Computed values

Sr6GaRu2O12 (C2/m) by r²SCAN -> rms displacement of Ru along the a axis at 298 K 0.051 Å, rms displacement of Ru along the b axis at 298 K 0.052 Å, rms displacement of Ru along c at 298 K 0.058 Å, rms displacement of O along the a axis at 298 K 0.095 Å, rms displacement of O along the b axis at 298 K 0.095 Å, rms displacement of O along c at 298 K 0.092 Å
tetragonal TiRh by r²SCAN -> lattice parameter a 2.943 Å, unit-cell edge length c 3.402 Å; vs measured: a = 2.95, c = 3.36 Å (tetragonally distorted CsCl type)
Hf$_2$(PO$_4$)$_2$(SO$_4$) (Cc) by r²SCAN (remark: signs depend on the cell's orientation) -> piezoelectric coefficient e11 0.13 C m⁻², piezoelectric coefficient e12 0.05 C m⁻², piezoelectric coefficient e13 0.04 C m⁻², piezoelectric coefficient e15 -0.04 C m⁻², piezoelectric coefficient e24 0.07 C m⁻², piezoelectric coefficient e26 0.03 C m⁻²
FeAl$_2$I$_8$ (C2/m) by r2SCAN+U+rVV10 -> ⟨μ$_{spin}$(Fe)⟩ including induced moments 4 μ_B
SrCaGe (F$\bar{4}$3m) by LDA -> harmonic mean of the directional hole effective masses 0.480 mₑ, G$_{Hill}$ 20.23 GPa, Young's modulus (Voigt–Reuss–Hill average) 51.16 GPa, elastic tensor component C$_{11}$ 77.01 GPa, elastic tensor component C$_{12}$ 15.83 GPa
C16H18O3 (P21) by r2SCAN+rVV10 -> distance to the convex hull 183 meV/atom, crystal binding energy relative to isolated atoms 4.88 eV per atom, calculated density 1.44 g cm⁻³
Mg$_2$[B$_2$O$_4$(OH)](OH) (P2$_1$/c) by r²SCAN -> NN H–O separation 0.97 Å, NN B–O separation 1.35 Å, NN Mg–O separation 2.03 Å
Mn$_4$GaSiC$_2$ (P$\bar{6}$m2) by r²SCAN -> maximum ρλ over the transport axes 29.5 ×10⁻¹⁶ Ω m²
NaTbSeS (R3m) by r²SCAN -> valence-band hole effective mass within the ab plane 0.61 mₑ, hole eff. mass (c direction) 4.2 mₑ
CuCo4GaS8 (F-43m) by GW (G0W0@r2SCAN) -> theoretical smallest valence-to-conduction band separation at the same k-point 1.23 eV, quasiparticle renormalization factor Z at the VBM 0.68, quasiparticle weight at the conduction band minimum 0.70, theoretical E$_{gap}$ with SO coupling 1.14 eV, theoretical spin-orbit-corrected direct band-gap energy 1.21 eV
Ba$_6$AgIn (I4/mmm) by r²SCAN -> NN Ba–Ag separation 3.59 Å, NN Ba–In separation 3.59 Å, NN Ba–Ba separation 3.93 Å
Ti$_2$NbV (F$\bar{4}$3m) by r²SCAN -> occupation n_3d per Ti atom 2.9, Ti 3d-band center vs. E$_F$ (occupied states) -1.40 eV, occupation n_4d per Nb atom 4.5, Nb 4d-band center vs. E$_F$ (occupied states) -1.76 eV, occupation n_3d per V atom 3.8, V 3d-band center vs. E$_F$ (occupied states) -1.54 eV